{"compound": "Pt₆Pd₂Hf", "space_group": "P3̄1m, no. 162", "method": "DFT-r2SCAN", "total magnetic moment per formula unit [μB]": 0.00}
{"compound": "AgCu₃", "space_group": "P4/nmm, no. 129", "method": "DFT-r2SCAN", "magnetic moment per formula unit [μB]": 0.00}
{"compound": "Al₂MgS₄", "space_group": "I4̄2d, no. 122", "method": "DFT-r2SCAN", "total magnetic moment per formula unit [μB]": 0.00}
{"compound": "zinc-blende TiC", "method": "DFT-HSE06", "net moment [μB per formula unit]": 0.00}
{"compound": "ZnLa₂BaTe₅", "space_group": "I4/mcm, no. 140", "method": "r2SCANh", "total spin moment per formula unit [μB]": 0.00}
{"compound": "SrOsO4", "space_group": "Pc", "method": "DFT-r2SCAN", "total spin moment [μB/formula unit]": 0.00}
{"compound": "TcY₆O₁₂", "space_group": "R3̄, no. 148", "method": "DFT-r2SCAN", "total spin moment per formula unit [μB]": 1.00}
{"compound": "AgPd₂Mg", "space_group": "Fm3̄m, no. 225", "method": "DFT-r2SCAN", "magnetic moment per formula unit [μB]": 0.00}